{"formula": "orthorhombic SnGaSc4O", "sg": "Cmcm, #63", "xc": "r2SCAN meta-GGA", "plasma frequency [eV]": 1.48, "rms Fermi velocity [×10⁵ m/s]": 1.78, "resistivity times mean free path [×10⁻¹⁶ Ω m²]": 49.3, "lowest plasma frequency [eV]": 1.29, "highest plasma frequency [eV]": 1.58, "resistivity times mean free path along best axis [×10⁻¹⁶ Ω m²]": 41.3}
{"formula": "orthorhombic Hf3B4", "sg": "Immm, #71", "xc": "GGA-PBEsol", "lowest optical phonon at the zone centre (negative if imaginary) [cm⁻¹]": 148.8}